Computed values

With r2SCAN+rVV10, we obtain for Cs2S2 (No. 71) a cell volume (8 atoms) of 331.8 Å³.
With PET-OMat-S (machine-learned potential), we obtain for CoCr2 (No. 227) a unit cell volume (Z = 8) of 276.5 Å³ and a volume per atom of 11.52 Å³.
With HSE06, we obtain for ZnBaAsF (No. 129) a volume of the conventional unit cell (Z = 2) of 173.1 Å³.
Calculations on RuMnO4 (No. 109) with HSE06 yield a unit cell volume of 234.7 Å³ and a number of formula units Z of 4.
Calculations on Sr4ZrO6 (R-3c) with GGA-PBEsol yield a volume of the conventional unit cell (hexagonal axes) of 1018 Å³ and a number of formula units Z of 6.
Calculations on Al2Ti6P (No. 189) with rMS-RPBEl yield a unit cell volume (9 atoms) of 147.4 Å³.
Calculations on MnGe3SSe3 (No. 160) with SevenNet-0 (machine-learned potential) (remark: doubtful: it relaxed to a cell whose proportions differ from the given one's by over 8%) yield a unit cell volume (hexagonal axes) of 543.6 Å³, a number of formula units Z of 3 and a volume per atom of 22.65 Å³.
With MACE-MPA-0 (machine-learned potential), we obtain for AlGaO3 (No. 148) a unit-cell volume (hexagonal axes) of 561.4 Å³ and a number of formula units Z of 12.
Calculations on YTiZn4 (F-43m) with r²SCAN yield a unit-cell volume (24 atoms) of 407.3 Å³.
Calculations on BiPtEu (No. 216) with r2SCAN+rVV10 yield a unit cell volume of 318.0 Å³ and a number of formula units Z of 4.
Calculations on Ru7Ti (No. 225) with GFN1-xTB (tight binding) yield a cell volume (32 atoms) of 453.8 Å³.
With rev-vdW-DF2, we obtain for WTeCl4 (No. 2) a volume of the conventional unit cell (Z = 2) of 331.3 Å³.